First-principles data

At the r2SCAN+SOC level, Rh4Mn (#87) shows a magnetocrystalline anisotropy constant of -0.10 MJ/m³ and a magnetic anisotropy ΔE of -0.044 meV per magnetic atom.